Simulation summary

When monoclinic La₄IrSn (P2₁/m) is calculated with r²SCAN, the nearest neighbours (La–Ir) is 2.84 Å and the nearest neighbours (La–Sn) is 3.29 Å. When rhombohedral La₉InGe₃S₂₁ (R3) is calculated with r²SCAN, the nearest neighbours (Ge–S) is 2.18 Å, the nearest neighbours (In–S) is 2.63 Å and the nearest neighbours (La–S) is 2.83 Å. When cubic Ti₆Sn₂C (Fm3̄m) is calculated with r²SCAN, the nearest neighbours (Ti–C) is 2.14 Å and the nearest neighbours (Ti–Sn) is 2.96 Å. When monoclinic Sr₈Au₂Sn (C2/m) is calculated with r²SCAN, the nearest neighbours (Sr–Au) is 3.20 Å and the nearest neighbours (Sr–Sn) is 3.53 Å.